{"compound": "tetragonal Nb2Co2Au", "space_group": "P4/mbm", "method": "DFT (r2SCAN)", "field gradient Vzz (Nb) [×10²¹ V/m²]": 5.53, "field gradient's asymmetry (Nb)": 0.90, "quadrupole coupling size (Nb) [MHz]": 42.8, "highest NQR line (Nb) [MHz]": 6.64, "field gradient Vzz (Co) [×10²¹ V/m²]": 4.67, "field gradient's asymmetry (Co)": 0.05}
{"compound": "CaSb2S4", "space_group": "C2", "system": "121Sb Mössbauer spectrum", "method": "r²SCAN+rVV10", "mean isomer shift against InSb [mm/s]": -5.28}
{"compound": "indium oxybromide/gallium(II) sulfide vdW heterojunction", "method": "r²SCAN+rVV10 with HSE06 band edges", "remark": "this method failed a lab check: barrier for holes", "hole barrier from the lower sheet into the upper [eV]": 1.13}
{"compound": "trigonal RbTlSe", "space_group": "P3m1", "method": "r²SCAN+rVV10", "field gradient Vzz (Rb) [×10²¹ V/m²]": -0.79, "field gradient's asymmetry (Rb)": 0.00, "quadrupole coupling size (Rb) [MHz]": 2.55, "highest NQR line (Rb) [MHz]": 1.27, "field gradient Vzz (Tl) [×10²¹ V/m²]": -9.48, "field gradient's asymmetry (Tl)": 0.00}
{"compound": "RbCuPuS3", "space_group": "Cmcm", "method": "r²SCAN+rVV10", "nearest neighbours (Cu–S) [Å]": 2.29, "nearest neighbours (Pu–S) [Å]": 2.69, "nearest neighbours (Rb–S) [Å]": 3.31}
{"compound": "Sc2Co3Ir", "space_group": "R-3m", "system": "(01-12) surface, ending in half a plane of Co over Sc", "method": "DFT (r2SCAN)", "outer atoms move out from slab middle (Co) [Å]": -0.18}
{"compound": "tetragonal Ga4SnSb2Te", "space_group": "I-42m", "system": "Se-for-Te substitution (Se_Te), 1 in 4", "method": "r²SCAN+D3(BJ)-ATM", "substitution energy [eV]": -0.26}
{"compound": "orthoferrite YbFO", "space_group": "Pnma", "method": "r²SCAN+U", "magnetic moment [μB/atom]": 0.00, "measured": "saturation moment per atom = 0.009 μB (orthoferrite, in a saturating field, weak ferromagnetic moment of canted antiferromagnet)"}